NaCdCrCl6 (space group P-31c); r2SCAN+U+rVV10; mean Bader basin volume V_Bader of Na 9.3 Å^3; mean Bader basin volume V_Bader of Cd 15.8 Å^3; mean Bader basin volume V_Bader of Cr 9.1 Å^3; mean Bader basin volume V_Bader of Cl 29.4 Å^3
Ca2HfRuO6 (space group P21/c); PBEsol+U (remark: without LO-TO splitting); top zone-centre optical mode 778 cm⁻¹